Simulation summary

crystal	symmetry	method	result	expt.
monoclinic europium pyrosilicate (Eu₂Si₂O₇)	C2/m	r2SCAN meta-GGA	ρ_calc 5.23 g/cc; crystal binding energy relative to isolated atoms 6.20 eV per atom	Eu2Si2O7 (type F (triclinic), P-1): density 5.33 g/cm³ (powder, X-ray density)
tetragonal Tl₂HgF₄	P4/mmm	r2SCAN meta-GGA	ρ_calc 7.52 g/cc; energy relative to the most stable decomposition products 164 meV atom⁻¹; crystal binding energy relative to isolated atoms 2.80 eV per atom	-
monoclinic Ca₂BN₂(N₃)	C2/m	r2SCAN meta-GGA	ρ_calc 2.18 g/cc; energy relative to the most stable decomposition products 42 meV atom⁻¹; crystal binding energy relative to isolated atoms 5.13 eV per atom	-
tetragonal CoFeReO₆	P4₂nm	r2SCAN+U	ρ_calc 6.85 g/cc	-
perovskite calcium manganese oxide	Pnma	r2SCAN meta-GGA	ρ_calc 4.64 g/cc; energy relative to the most stable decomposition products 4 meV atom⁻¹; crystal binding energy relative to isolated atoms 5.39 eV per atom	-
trigonal Mg₂Pt₃CuBi₃	P3m1	r2SCAN+rVV10	ρ_calc 11.32 g/cc; energy relative to the most stable decomposition products 104 meV atom⁻¹; crystal binding energy relative to isolated atoms 4.13 eV per atom; DOS at EF 0.36 per eV per atom	-
Sr2ScOsO6	C2/m	r2SCAN meta-GGA	ρ_calc 6.59 g/cc; energy relative to the most stable decomposition products -100 meV atom⁻¹; crystal binding energy relative to isolated atoms 6.07 eV per atom	-
BaPbCl4	P4/mmm	r2SCAN meta-GGA	ρ_calc 4.38 g/cc; crystal binding energy relative to isolated atoms 3.83 eV per atom	-
tetragonal Cu₂AuNbSe₄	P4̄2m	r2SCAN meta-GGA	ρ_calc 6.27 g/cc; energy relative to the most stable decomposition products 12 meV atom⁻¹; crystal binding energy relative to isolated atoms 4.01 eV per atom	-
TiAs2SeS4	C2	vdW-DF-cx	ρ_calc 3.87 g/cc; energy relative to the most stable decomposition products 58 meV atom⁻¹	-
cubic Ni₃Ga	Fm3̄m	r2SCAN meta-GGA	ρ_calc 9.22 g/cc; energy relative to the most stable decomposition products 56 meV atom⁻¹; crystal binding energy relative to isolated atoms 4.42 eV per atom; DOS at EF 0.70 per eV per atom	-
trigonal Al₂AsHTe	P3m1	GGA-PBEsol	ρ_calc 3.59 g/cc	-
monoclinic Ba₂LaBiO₆	P2₁/c	r2SCAN meta-GGA	ρ_calc 7.00 g/cc; energy relative to the most stable decomposition products -66 meV atom⁻¹; crystal binding energy relative to isolated atoms 5.33 eV per atom	-
orthorhombic potassium auride oxide (K₃AuO)	Cmcm	r2SCAN meta-GGA	ρ_calc 3.89 g/cc; crystal binding energy relative to isolated atoms 2.56 eV per atom	-
tetragonal Ca₂UOs₂	P4/mbm	r2SCAN meta-GGA	ρ_calc 10.22 g/cc; energy relative to the most stable decomposition products 154 meV atom⁻¹; crystal binding energy relative to isolated atoms 5.13 eV per atom; DOS at EF 0.66 per eV per atom	-
SrCaAu2Ge2	P-6m2	r2SCAN meta-GGA	ρ_calc 8.18 g/cc; energy relative to the most stable decomposition products -14 meV atom⁻¹; crystal binding energy relative to isolated atoms 3.85 eV per atom; DOS at EF 0.30 per eV per atom	-
hexagonal Cs₂Sr₂(O₂)₃	P6₃/m	r2SCAN meta-GGA	ρ_calc 3.52 g/cc; energy relative to the most stable decomposition products 188 meV atom⁻¹; crystal binding energy relative to isolated atoms 3.77 eV per atom	-
Ba3Ge2O7	C2	r2SCAN meta-GGA	ρ_calc 5.46 g/cc; energy relative to the most stable decomposition products 48 meV atom⁻¹; crystal binding energy relative to isolated atoms 5.39 eV per atom	-
perovskite MgNi₃C	-	GGA-PBE	ρ_calc 6.33 g/cc; energy relative to the most stable decomposition products -3 meV atom⁻¹; crystal binding energy relative to isolated atoms 4.86 eV per atom; DOS at EF 1.09 per eV per atom	-
tetragonal Al₂CrS₄	I4̄	r2SCAN meta-GGA	ρ_calc 2.54 g/cc; crystal binding energy relative to isolated atoms 4.30 eV per atom	Al2CrS4 (spinel, Fd-3m): density 3.18 g/cm³ (X-ray density)
Pb2GaF7	P-1	r2SCAN meta-GGA	ρ_calc 6.94 g/cc; energy relative to the most stable decomposition products 7 meV atom⁻¹; crystal binding energy relative to isolated atoms 4.18 eV per atom	-
orthorhombic Na₂AuSb	Cmcm	r2SCAN+rVV10	ρ_calc 6.03 g/cc; energy relative to the most stable decomposition products -45 meV atom⁻¹; crystal binding energy relative to isolated atoms 2.73 eV per atom	-
SbNS2F6	C2/m	r2SCAN+D4	ρ_calc 3.18 g/cc; energy relative to the most stable decomposition products 65 meV atom⁻¹	-
monoclinic Y₈Rh₃Si₈	Pm	r2SCAN meta-GGA	ρ_calc 5.27 g/cc; energy relative to the most stable decomposition products 61 meV atom⁻¹; crystal binding energy relative to isolated atoms 5.51 eV per atom; DOS at EF 0.47 per eV per atom	-